Computed values

Ti₃ReS₅Se₃ (#156) / r2SCAN+D3(BJ)-ATM / cell volume V (12 atoms): 241.4 Å³
ScTaO4 (Cmmm) / SevenNet-0 (machine-learned potential) / unit-cell volume (Z = 2): 146.9 Å³ / volume per atom: 12.25 Å³
GeF₃ (#225) / DFT (r2SCAN) / unit cell volume: 522.2 Å³ / number of atoms in the cell: 32
FeCo₄Ni (#156) / hybrid DFT (HSE06) / unit cell volume: 69.22 Å³ / number of formula units Z: 1
LaAgMo₂O₈ (#82) / MACE-MPA-0 (machine-learned potential) / unit cell volume (Z = 2): 349.8 Å³
Cu₃Ge (#221) / hybrid DFT (HSE06) / unit cell volume (Z = 1): 51.05 Å³
PdAlSn (#216) / vdW-DF3-opt1 / unit cell volume (12 atoms): 234.9 Å³
AgAuHgSiSe₄ (#82) / DFT (LDA) / unit cell volume: 390.7 Å³ / number of formula units Z: 2
Li₇BaZn (#123) / DFT (r2SCAN) / cell volume V (9 atoms): 224.4 Å³
Nb₂Mo₃ (#166) / DFT (r2SCAN) / cell volume (hexagonal axes): 247.4 Å³ / number of formula units Z: 3
MgAl₂SeS₃ (#8) / DFT (r2SCAN) / unit cell volume: 316.8 Å³ / number of atoms in the cell: 14
SrAg₂In₂ (#62) / DFT (r2SCAN) / cell volume V: 504.0 Å³ / number of atoms in the cell: 20
Ag3CuIn3 (P63/mmc) / r2SCAN+D3(BJ)-ATM / conventional cell volume (Z = 2): 271.6 Å³
HfGeO₄ (#141) / DFT-PBEsol / unit cell volume: 278.3 Å³ / number of atoms in the cell: 24
AgInP₂Se₅S (#1) / BEEF-vdW / volume of the unit cell: 272.5 Å³ / number of atoms in the cell: 10 / volume per atom: 27.25 Å³
Cs₃BiSbCl₉ (#156) / DFT-PBE / unit cell volume (Z = 1): 510.9 Å³
LiCr2P3O10 (P21/m) / r2SCAN+U / conventional cell volume (Z = 2): 364.8 Å³ / volume per atom: 11.40 Å³
defect chalcopyrite HgGa₂S₄ (#82) / rVV10 / unit cell volume (14 atoms): 326.9 Å³ / volume per atom: 23.35 Å³
V₆MnSi (#200) / DFT (r2SCAN) / unit cell volume (8 atoms): 102.6 Å³
ordered FeIrMnAl₀.₂₅Ga₀.₇₅ (#215) / DFT (LDA) (remark: doubtful) / cell volume V: 191.9 Å³ / number of atoms in the cell: 16 / volume per atom: 11.99 Å³
Hf₅Al₂C₃ (#166) / DFT-PBE / volume of the conventional unit cell (hexagonal axes, 30 atoms): 477.2 Å³
IrAsS (#31) / DFT (r2SCAN) / cell volume (Z = 2): 101.8 Å³
Sc₂LuAlO₆ (#148) / DFT (r2SCAN) / cell volume (hexagonal axes): 344.4 Å³ / number of atoms in the cell: 30
Cu₁₅Sb₄BSe₂₀ (#82) / DFT (r2SCAN) / cell volume: 1734 Å³ / number of atoms in the cell: 80
Pb₂SeTe (#166) / DFT-PBEsol / conventional cell volume (hexagonal axes): 367.8 Å³ / number of formula units Z: 3
Ag₂GaBSe₄ (#82) / DFT-PBEsol / volume of the conventional unit cell (Z = 2): 342.4 Å³
β-BiI (#12) / PET-MAD-S 1.6+D3(BJ) (machine-learned potential) / volume of the unit cell: 650.0 Å³ / number of atoms in the cell: 16
BaSrZnP₂ (#36) / r2SCAN+rVV10 / unit cell volume (20 atoms): 530.4 Å³ / volume per atom: 26.52 Å³
NaAg₃HfS₄ (#215) / DFT-PBEsol / unit-cell volume: 218.3 Å³ / number of atoms in the cell: 9
Cs₂AuBr (#123) / r2SCAN+rVV10 / volume of the unit cell (Z = 1): 151.8 Å³
PdGe₂ (#58) / r2SCAN+rVV10 / unit-cell volume: 104.3 Å³ / number of atoms in the cell: 6
Dy₄GaSbS₉ (#41) / r2SCAN0 / volume of the conventional unit cell: 2614 Å³ / number of formula units Z: 8